Simulation summary

Tl3Fe5O9 [C2] was studied in r²SCAN, where its net magnetic moment equals 0.00 μB per formula unit.

Within r2SCANh, AlTe8Se7O32 [P1] (remark: the magnetic order is undecided) is found to have a magnetic moment of 1.00 μB/formula unit.

Within r²SCAN, intermetallic Fe4RhPd5 [No. 12] is found to have a total magnetic moment per formula unit of 15.77 μB.

intermetallic MoFe [No. 166] was studied in GGA-PBE (remark: not the ground state), where its total spin moment per formula unit equals 1.35 μB.

Within r²SCAN, magnesium gallium aluminum sulfide (MgGaAlS4) [No. 62] is found to have a magnetic moment per formula unit of 0.00 μB.

Ta8AsS [No. 12] was studied in r²SCAN, where its magnetic moment equals 0.00 μB/formula unit.

cesium silver fluoride (CsAgF6) [No. 148] was studied in HSE, where its net moment equals 0.00 μB/formula unit.

Ba2MnZn2P2O2 [I4/mmm] was studied in GGA-PBEsol (remark: other calculations of this phase find no net moment), where its magnetic moment per formula unit equals 4.50 μB.

intermetallic Hf3Ti2Al3 [No. 193] was studied in r²SCAN, where its total magnetization per formula unit equals 0.00 μ_B.

Within r²SCAN, potassium lithium zirconium fluoride (KLiZrF6) [No. 63] is found to have a total magnetic moment of 0.00 μB/formula unit.

CsAlGeTe3 [Cmcm] was studied in r2SCAN+rVV10, where its magnetic moment per formula unit equals 0.00 μB.

intermetallic Co3Cu [No. 123] was studied in HSE (remark: another spin order may be lower), where its magnetic moment equals 5.66 μB per formula unit.